Compound & Symmetry & Functional & Mass density [g/cm^3] & E_compound − E_competing phases [meV atom⁻¹] & Cohesion energy [eV atom⁻¹] & Density of states at the Fermi level [per eV per atom] \\
\hline
rhombohedral Hf2Fe3Al & R-3m & r2SCAN & 10.27 & 17 & 5.37 & 0.57 \\